Computed values

Compound  Space group  System  Functional  Remark  Result  measured
melt-quenched amorphous Zr$_{51}$Ti$_{16}$Si$_{28}$P$_{5}$ (at.%)  -  -  r2SCAN meta-GGA  a learned potential made the glass  mass density (ρ) 5.55 g/cc  -
K2TiF6 (potassium hexafluorotitanate)  P-3m1, no. 164  -  r2SCAN+U+rVV10  -  calculated density 3.17 g/cc; ΔE vs. competing phases -65 meV atom⁻¹  density = 3.012 g/cm³ (trigonal, 288 K)
Cr$_{3}$Hf$_{2}$Si  P6$_{3}$/mmc  -  r2SCAN meta-GGA  -  calculated density 9.98 g/cc; ΔE vs. competing phases 171 meV atom⁻¹; atomisation energy per atom 4.87 eV atom⁻¹; electronic DOS g(E$_{F}$) 0.81 per eV per atom  -
Ga$_{2}$Ge$_{3}$Bi$_{5}$  P1  -  r2SCAN+rVV10  -  calculated density 8.04 g/cc; ΔE vs. competing phases 57 meV atom⁻¹; atomisation energy per atom 3.04 eV atom⁻¹  -
glassy Ge$_{9}$Sb$_{17}$Te$_{10}$Se$_{64}$ (at.%)  -  -  r2SCAN+rVV10  a learned potential made the glass  mass density (ρ) 4.86 g/cc  -
Sc$_{6}$SbO$_{12}$  R$\bar{3}$  -  r2SCAN meta-GGA  -  calculated density 4.47 g/cc; ΔE vs. competing phases 52 meV atom⁻¹; atomisation energy per atom 6.48 eV atom⁻¹; electronic DOS g(E$_{F}$) 0.41 per eV per atom  -
amorphous Zn40Ga30Sn30 oxide  -  -  r2SCAN+rVV10  a learned potential made the glass  mass density (ρ) 5.86 g/cc  -
glassy (Al$_{2}$O$_{3}$)$_{0.667}$(ZrO$_{2}$)$_{0.333}$  -  -  r2SCAN+rVV10  a learned potential made the glass  mass density (ρ) 3.78 g/cc  -
c-Zr$_{3}$N$_{4}$  -  -  r2SCAN meta-GGA  -  calculated density 7.04 g/cc; ΔE vs. competing phases 61 meV atom⁻¹; atomisation energy per atom 6.92 eV atom⁻¹  density = 7.15 g/cm³ (cubic (c-Zr3N4))
La3Ni2Au  P4/mmm  -  DFT (PBEsol)  -  calculated density 8.961 g/cc; mean nearest-neighbor separation 3.053 angstrom; lattice parameter a 3.546 angstrom; unit-cell edge length c 10.77 angstrom; average nearest-neighbor distance at the 14-coordinate La site 3.290 angstrom  -
V$_{3}$AuCu$_{2}$O$_{12}$  C2/c  -  r2SCAN+U  -  calculated density 4.11 g/cc; ΔE vs. competing phases 98 meV atom⁻¹  -
Mo$_{2}$Ti$_{3}$Si$_{3}$  Amm2  -  r2SCAN meta-GGA  -  calculated density 5.91 g/cc; ΔE vs. competing phases 93 meV atom⁻¹; atomisation energy per atom 5.54 eV atom⁻¹; electronic DOS g(E$_{F}$) 0.59 per eV per atom  -
Ge$_{2}$Si  P$\bar{6}$2m  -  r2SCAN meta-GGA  -  calculated density 5.370 g/cc; mean nearest-neighbor separation 2.683 angstrom; lattice parameter a 7.091 angstrom; unit-cell edge length c 3.693 angstrom; mean first-shell distance at the Ge site 2.890 angstrom  -
HgMn$_{2}$Mg$_{3}$Te$_{6}$  P3m1  -  HSE06 hybrid DFT  not the ground state  calculated density 4.713 g/cc; mean nearest-neighbor separation 2.791 angstrom; lattice parameter a 4.579 angstrom; unit-cell edge length c 22.30 angstrom; average nearest-neighbor distance at the 4-coordinate Te site 2.799 angstrom  -
glassy (La$_{2}$O$_{3}$)$_{0.353}$(TiO$_{2}$)$_{0.331}$(ZrO$_{2}$)$_{0.23}$(Sc$_{2}$O$_{3}$)$_{0.086}$  -  -  r2SCAN+rVV10  a learned potential made the glass  mass density (ρ) 5.47 g/cc  -
Mg$_{0.75}$V$_{0.25}$S  Fm$\bar{3}$m  random mixed crystal  r2SCAN meta-GGA  -  calculated density 3.04 g/cc; relative volume of mixing ΔV$_{mix}$/V$_{Vegard}$ 0.4 %  -